* Rb2KMg3H9 in R-3m, #166: r2SCAN meta-GGA electron effective mass 0.42 m_0
* Ba2Pt4CuSn3 in P-4m2, #115: r2SCAN meta-GGA N(E_F) 0.50 per eV per atom